Q: What does DFT-PBEsol give for VW4Ge3 in I4/mcm (-1.5% biaxial strain in the (001) plane) (remark: doubtful: the average over energy may be far from the value at the Fermi level itself, and can even change the other way)?
A: The D(E) averaged from about 0.4 eV below to about 0.4 eV above E$_F$ is 0.548 states/eV per atom.